Simulation summary

Task: estimate the PET-OMat-S+D3(BJ) (machine-learned potential) result for SnO2 [P6222].
Answer: conventional cell volume (9 atoms) 204.8 Å³

Q: What does r2SCAN meta-GGA give for Mg3Nb2 [R-3m]?
A: The cell volume V (hexagonal axes) is 297.1 Å³ and the number of atoms in the cell is 15.

Task: estimate the HSE06 hybrid DFT result for Zr2BC [Amm2].
Answer: conventional cell volume (8 atoms) 100.4 Å³

Task: estimate the PET-OMat-S+D3(BJ) (machine-learned potential) result for AlGeTe [R-3m].
Answer: cell volume V (hexagonal axes, 18 atoms) 500.6 Å³ and volume per atom 27.81 Å³

Q: What does DFT (PBEsol) give for MgZn4O5 [C2/m]?
A: The unit cell volume (20 atoms) is 192.7 Å³.

Q: What does revPBE+D3 give for chalcopyrite CdGeAs2?
A: The cell volume V (16 atoms) is 396.8 Å³ and the volume per atom is 24.80 Å³.

Task: estimate the DFT (PBEsol) result for Zn4P2ClI [R-3m].
Answer: volume of the unit cell (hexagonal axes) 454.6 Å³ and number of formula units Z 3

Task: estimate the r²SCAN+rVV10 result for ordered Ga0.8Al0.2N [I-4].
Answer: cell volume 222.2 Å³, number of atoms in the cell 20 and volume per atom 11.11 Å³

Q: What does DFT-LDA give for Hf3Te2SeH3I3 [Cm]?
A: The unit cell volume is 493.6 Å³ and the number of atoms in the cell is 24.

Task: estimate the Stillinger-Weber (force field) result for Hg2Zn3S5 [R3m].
Answer: unit-cell volume (hexagonal axes, 30 atoms) 654.5 Å³

Task: estimate the DFT (PBEsol) result for Ca2AlF8 [C2/m].
Answer: conventional cell volume 277.2 Å³, number of atoms in the cell 22 and volume per atom 12.60 Å³

Q: What does r2SCAN meta-GGA give for Pt5ZnAl2 [Cmmm]?
A: The unit cell volume is 232.0 Å³, the number of atoms in the cell is 16 and the volume per atom is 14.50 Å³.

Q: What does DFT (PBE) give for NbWO5 [Pmmm]?
A: The volume of the conventional unit cell (14 atoms) is 192.8 Å³.

Task: estimate the r2SCAN meta-GGA result for ordered KPt2Ga0.5Al0.5 [I-4].
Answer: cell volume (16 atoms) 345.0 Å³ and volume per atom 21.56 Å³

Task: estimate the PET-OMat-S (machine-learned potential) result for NaNiSe2 [C2/c] (remark: doubtful: it relaxed to a cell whose proportions differ from the given one's by over 8%).
Answer: volume of the unit cell (16 atoms) 344.8 Å³

Q: What does r²SCAN+rVV10 give for hexagonal perovskite Ba5Nb4O15?
A: The volume of the conventional unit cell is 341.3 Å³ and the number of formula units Z is 1.